First-principles data

Q: What does r2SCAN give for AlRe3HfSc (P63mc)?
A: The volume is 16.9 Å³/atom.